Simulation summary

r²SCAN+U predicts that Ba4Co6F19 (C2) has a log moment slope with log volume of -0.01 and a hydrostatic bulk modulus of 65.1 GPa.
r2SCAN predicts that Zn4P6N12Se (I-43m) has a strongest Raman line of 732 cm-1, a strongest Raman line percent of area of 60, a strongest Raman line efficiency of 77 ×10⁻⁹ per cm per sr, a total Raman efficiency of 130 ×10⁻⁹ per cm per sr and a mean electronic permittivity of 4.30.
r2SCAN gives MgPd4Pt2 (C2/m) a colour CIELAB (L*) of 86, a colour CIELAB (a*) of 1, a colour CIELAB (b*) of 4 and a colour CIELAB (C*) of 4.
r2SCAN gives chalcopyrite copper gallium diselenide an isochoric specific heat at 298 K of 0.324 J/(g K).
LDA predicts that PbFe4As10O22 (P-1) (+1% biaxial strain parallel to (001), zero out-of-plane strain) (remark: not the ground state) has a magnetic moment of 0.54 μB per atom.
r²SCAN+U predicts that Li3FeV(PO4)2(OH)2 (P1) has a volume of 9.7 Å³ per atom.
a dielectric-dependent hybrid + spin-orbit coupling gives the junction between PbTiO3 and Sr0.5Pb0.5Hf0.25Ti0.75O3 on a (001) SrTiO3 substrate (remark: this method failed a lab check: barrier for electrons) an electron barrier from the first layer into the second of 0.094 eV.
r²SCAN+rVV10 predicts that the (20-1) surface of Zr5Te8 (C2/m) (ending in half a plane of Zr over 4 Te) has a surface energy of 0.60 J/m².